{"compound": "KMgPO₄·H₂O", "space_group": "Pc", "method": "r2SCAN", "G [GPa]": 28.7, "modulus of elasticity [GPa]": 73}
{"compound": "La5Mg", "space_group": "P4/mmm", "method": "r2SCAN", "G [GPa]": 16.4, "modulus of elasticity [GPa]": 40.1, "Poisson's ratio σ": 0.22, "crystallographic density Dx [g/cm³]": 5.47, "bulk modulus [GPa]": 23.6, "universal anisotropy": 2.5}
{"compound": "La₂AuGe₃", "space_group": "Imm2", "method": "r2SCAN", "G [GPa]": 40}
{"compound": "CaZr₅N₆", "space_group": "C2/m", "method": "r2SCAN", "G [GPa]": 164, "modulus of elasticity [GPa]": 400, "Poisson's ratio σ": 0.22, "crystallographic density Dx [g/cm³]": 6.52, "bulk modulus [GPa]": 236, "universal anisotropy": 0.10}
{"compound": "Ta₂Os₄IrGeB₂", "space_group": "P4/mbm", "method": "r2SCAN", "G [GPa]": 164, "modulus of elasticity [GPa]": 422}
{"compound": "Ni₃(PO₄)₂", "space_group": "P1̄", "method": "r²SCAN+U", "G [GPa]": 42.5, "modulus of elasticity [GPa]": 111, "Poisson's ratio σ": 0.31, "crystallographic density Dx [g/cm³]": 4.28, "bulk modulus [GPa]": 92.1, "universal anisotropy": 2.5}
{"compound": "UIrAl", "space_group": "P6̄2m", "method": "r2SCAN", "G [GPa]": 56.7, "modulus of elasticity [GPa]": 151, "Poisson's ratio σ": 0.33, "crystallographic density Dx [g/cm³]": 13.3, "bulk modulus [GPa]": 142, "universal anisotropy": 0.27}
{"compound": "Zr3Ir2PdZn2Al", "space_group": "Amm2", "method": "r2SCAN", "G [GPa]": 45.1, "modulus of elasticity [GPa]": 123, "Poisson's ratio σ": 0.37, "crystallographic density Dx [g/cm³]": 9.92, "bulk modulus [GPa]": 156, "universal anisotropy": 3.4}
{"compound": "La₂Mo₃O₁₂", "space_group": "C2/c", "experiment": "density 4.77 g/cm³ (289 K)", "method": "r2SCAN", "G [GPa]": 29.1, "modulus of elasticity [GPa]": 75.0, "Poisson's ratio σ": 0.29, "crystallographic density Dx [g/cm³]": 4.87, "bulk modulus [GPa]": 57.1, "universal anisotropy": 0.50}
{"compound": "Ta4Nb7", "space_group": "P-1", "method": "r2SCAN", "G [GPa]": 44.7, "modulus of elasticity [GPa]": 124, "Poisson's ratio σ": 0.39, "crystallographic density Dx [g/cm³]": 11.5, "bulk modulus [GPa]": 185, "universal anisotropy": 0.33}
{"compound": "Cs₄Au₆S₅", "space_group": "P31m", "method": "r²SCAN+rVV10", "G [GPa]": 7.1, "modulus of elasticity [GPa]": 18.8, "Poisson's ratio σ": 0.32, "crystallographic density Dx [g/cm³]": 6.59, "bulk modulus [GPa]": 16.9, "universal anisotropy": 1.8}
{"compound": "Zr2PdPt3Si4", "space_group": "P-4m2", "method": "r2SCAN", "G [GPa]": 39.6, "modulus of elasticity [GPa]": 111, "Poisson's ratio σ": 0.40, "crystallographic density Dx [g/cm³]": 10.1, "bulk modulus [GPa]": 188, "universal anisotropy": 0.33}